Calculated properties

Compound  Symmetry  Functional  Result
monoclinic ZrTa2Mo3C6  #10  DFT-PBEsol  volume of the unit cell (12 atoms) 129.9 Å³
Nb3Co3SnGeSi2  Pm  rev-vdW-DF2  volume of the unit cell 155.7 Å³; number of formula units Z 1
SrZnOSe  P63mc  DFT-r2SCAN  volume of the unit cell 165.3 Å³; number of formula units Z 2; volume per atom 20.66 Å³
orthorhombic CrMnAsF  #59  r2SCAN+rVV10  volume of the unit cell (8 atoms) 131.7 Å³; volume per atom 16.46 Å³
tetragonal Ra2CuWO6  #139  r2SCAN+U  volume of the unit cell (20 atoms) 284.2 Å³
hexagonal NaAcSbH  #187  DFT-PBEsol  volume of the unit cell (Z = 1) 91.34 Å³
monoclinic Ni3WB4  #8  r2SCAN+rVV10  volume of the unit cell 138.9 Å³; number of formula units Z 2
Zn2Ga3ScO8  R-3m  SevenNet-0 (machine-learned potential)  volume of the unit cell (hexagonal axes) 469.7 Å³; number of formula units Z 3; volume per atom 11.18 Å³
Zr3Si2GeN8  C2  PET-OMat-S+D3(BJ) (machine-learned potential)  volume of the unit cell (Z = 2) 339.7 Å³
hexagonal Pa(SO4)3  #176  DFT-r2SCAN  volume of the unit cell (32 atoms) 429.4 Å³
MnIn12  Im-3  DFT-r2SCAN  volume of the unit cell 652.3 Å³; number of formula units Z 2; volume per atom 25.09 Å³
orthorhombic LiSb3O4Cl2  #38  B1WC  volume of the unit cell 316.9 Å³; number of atoms in the cell 20
ZnO  R3m  DFT-HSE06  volume of the unit cell (hexagonal axes) 358.2 Å³; number of formula units Z 15
M'-YTaO4  -  DFT (LDA)  volume of the unit cell (Z = 2) 141.1 Å³; volume per atom 11.76 Å³
tetragonal Hf2ZrCN2  #139  SCAN  volume of the unit cell 142.8 Å³; number of formula units Z 2; volume per atom 11.90 Å³
cubic TaNi2In  #225  DFT-HSE06  volume of the unit cell (16 atoms) 229.3 Å³; volume per atom 14.33 Å³
orthorhombic MgLaAgGe2  #22  OFR2  volume of the unit cell (Z = 4) 417.4 Å³
rhombohedral ordered Rb0.5K0.5Ti2P3O12  #148  DFT-r2SCAN  volume of the unit cell (hexagonal axes) 1407 Å³; number of atoms in the cell 108; volume per atom 13.03 Å³
CuCoAsO5  P-1  r2SCAN+U+rVV10  volume of the unit cell (Z = 2) 157.4 Å³
hexagonal Cu3Si  #194  DFT-r2SCAN  volume of the unit cell (Z = 2) 93.12 Å³; volume per atom 11.64 Å³
trigonal Nb2Mn  #164  SevenNet-0 (machine-learned potential)  volume of the unit cell 48.58 Å³; number of atoms in the cell 3; volume per atom 16.19 Å³
hexagonal Bi2CN2O2  #194  GAM  volume of the unit cell (Z = 2) 230.3 Å³
PrScO3  Pnma  DFT-HSE06  volume of the unit cell (Z = 4) 261.8 Å³; volume per atom 13.09 Å³
monoclinic NbAs2  #12  DFT-PBEsol  volume of the unit cell 212.3 Å³; number of formula units Z 4